chalcopyrite BeGeP₂; derived from AMSET without the carriers' screening of phonons (r2SCAN's bands fitted to HSE06's, with spin-orbit coupling), and from the phonons' Boltzmann equation (r2SCAN); ZT_max (p-type, T = 600 K, κ_ph scaled from 300 K) 0.105